First-principles data

Crystal, Symmetry, lab value, Method, Result
Na2[B(OH)4]Cl, P4/nmm, density = 2.07 g/cm³ (teepleite), r2SCAN meta-GGA, elastic shear modulus 22.6 GPa; Young's modulus of elasticity 56.4 GPa; Poisson's ratio σ 0.25; crystallographic density Dx 2.13 g/cc; hydrostatic bulk modulus 37.1 GPa; universal anisotropy index A^U 0.11
Mg5 O6 Zn1, C2/m, -, r2SCAN meta-GGA, elastic shear modulus 122 GPa; Young's modulus of elasticity 295 GPa